Crystal  Symmetry  Theory  Result
ZnNiP2O7  P21/c  hybrid DFT (HSE06)  sizes of the largest moments within atomic spheres (Ni) 1.75 μB
AgMnHF6  P1  hybrid DFT (HSE06)  sizes of the largest moments within atomic spheres (Mn) 3.19 μB; sizes of the largest moments within atomic spheres (Ag) 0.62 μB
AgCl2F2  P4/mbm  hybrid DFT (HSE06)  sizes of the largest moments within atomic spheres (Ag) 0.55 μB
CuCdSnO4  Imma  hybrid DFT (HSE06)  sizes of the largest moments within atomic spheres (Cu) 0.75 μB; sizes of the largest moments within atomic spheres (O) 0.12 μB
VSb2F8  C2/c  hybrid DFT (HSE06)  sizes of the largest moments within atomic spheres (V) 2.27 μB
AcCoNbO6  C2  hybrid DFT (HSE06)  sizes of the largest moments within atomic spheres (Co) 1.00 μB
Sr3TaO6  P21/c  hybrid DFT (HSE06)  sizes of the largest moments within atomic spheres (O) 0.26 μB
C14H10Au2CuN6  P21/c  hybrid DFT (HSE06)  sizes of the largest moments within atomic spheres (Cu) 0.75 μB
C12H18Mn3N4O18  P-1  hybrid DFT (HSE06)  sizes of the largest moments within atomic spheres (Mn) 4.24 μB
MoO(PO4)  P-1  hybrid DFT (HSE06)  sizes of the largest moments within atomic spheres (Mo) 0.42 μB
Fr2AgF6  I4/mmm  hybrid DFT (HSE06)  sizes of the largest moments within atomic spheres (Ag) 0.38 μB; sizes of the largest moments within atomic spheres (F) 0.17 μB
Cs4Pa3Ge4O17  C2/m  hybrid DFT (HSE06)  sizes of the largest moments within atomic spheres (Pa) 0.51 μB
Ba2AgUO6  C2/m  hybrid DFT (HSE06)  sizes of the largest moments within atomic spheres (Ag) 0.48 μB; sizes of the largest moments within atomic spheres (O) 0.11 μB
Tl2Hg2NiCl8  P-1  hybrid DFT (HSE06)  sizes of the largest moments within atomic spheres (Ni) 1.69 μB
Cs4Ni3F10  Cmce  hybrid DFT (HSE06)  sizes of the largest moments within atomic spheres (Ni) 1.75 μB
Mn3F8  Cc  hybrid DFT (HSE06)  sizes of the largest moments within atomic spheres (Mn) 4.23 μB